Calculated properties

| Formula | Symmetry | Case | Theory | Remark | Number of unpaired electrons per defect of charge +3 | Number of unpaired electrons per defect of charge +2 | Number of unpaired electrons per defect of charge 0 | Number of unpaired electrons per defect of charge -1 |
|---|---|---|---|---|---|---|---|---|
| LuNaS2 | R-3m, no. 166 | phosphorus-for-sulfur substitution | r²SCAN with HSE06 band edges | further charges may be stable | 0.00 | 1 | 1 | 0.00 |